Computed values

compound & symmetry & case & functional & remark & result \\
\hline
Y2NBr2Cl & C2/m & - & r2SCAN+rVV10 & - & heat capacity at 50 K and constant volume 40.8 J/(mol K); heat capacity at 100 K and constant volume 87.0 J/(mol K); heat capacity at 200 K and constant volume 122.4 J/(mol K); heat capacity at 298 K and constant volume 135.0 J/(mol K); heat capacity at 600 K and constant volume 145.2 J/(mol K); heat capacity at 1000 K and constant volume 148.2 J/(mol K) \\
Hf4MnIr2 & R-3m, No. 166 & - & r²SCAN & - & hull distance 58 meV per atom; energy of cohesion 6.79 eV per atom; D(EF) 0.56 per eV per atom; Sommerfeld parameter γ from the bare DOS at EF 9.17 mJ/(mol K²); volumetric mass density 14.66 g cm⁻³; heat of formation with spin-orbit effects included -0.671 eV per atom \\
ReFePd & P3m1, No. 156 & on the lattice of ReFeNi & PBEsol+DMFT & - & Sommerfeld coefficient 7.836 mJ/(mol K²) \\
V2Rh6Ir & C2/m, No. 12 & - & r²SCAN & - & hull distance 78 meV per atom; energy of cohesion 5.78 eV per atom; D(EF) 0.99 per eV per atom; Sommerfeld parameter γ from the bare DOS at EF 20.88 mJ/(mol K²); volumetric mass density 12.34 g cm⁻³; heat of formation with spin-orbit effects included -0.322 eV per atom \\
VRuAuZn & F-43m, No. 216 & - & PBEsol+DMFT & - & Sommerfeld coefficient 24.368 mJ/(mol K²) \\
RuAl7 & Cmmm, No. 65 & - & PET-OMAD-S (machine-learned potential) & - & minimum optical phonon frequency ω_min at the Γ point (imaginary modes negative) 106.4 cm-1; directionally averaged linear coefficient of thermal expansion (CTE) at 300 K 20.81 ppm/°C; Grüneisen γ(300 K) 2.723; Cp at 300 K 188.08 J/(mol K); entropy at 298.15 K 207.68 J/(mol K) \\
Co4Al3Ge & P4/mmm & -3% biaxial strain in the (001) plane & PBEsol+DMFT & - & Sommerfeld coefficient 18.872 mJ/(mol K²) \\
BaSrZnGa & F-43m, No. 216 & - & r²SCAN & - & hull distance 78 meV per atom; energy of cohesion 2.31 eV per atom; D(EF) 0.89 per eV per atom; Sommerfeld parameter γ from the bare DOS at EF 8.36 mJ/(mol K²); volumetric mass density 4.73 g cm⁻³ \\
ZrIrNiSi2 & I-4m2, No. 119 & - & PBEsol+DMFT & - & Sommerfeld coefficient 5.585 mJ/(mol K²) \\
AgZn4Al & F-43m, No. 216 & - & r²SCAN & - & hull distance 82 meV per atom; energy of cohesion 2.00 eV per atom; D(EF) 0.23 per eV per atom; Sommerfeld parameter γ from the bare DOS at EF 3.24 mJ/(mol K²); volumetric mass density 7.26 g cm⁻³ \\
non-crystalline Ge–P–Te (18 at.% Ge, 7 at.% P and 75 at.% Te) & - & - & r2SCAN+rVV10 & a learned potential made the glass & lattice vibrational entropy at 300 K 5.70 k_B per atom; zero point energy EZP 20.9 meV per atom \\
Pd3Co2In2 & C2/m, No. 12 & +1.5% biaxial strain in the (100) plane & PBEsol+DMFT & - & Sommerfeld coefficient 69.118 mJ/(mol K²) \\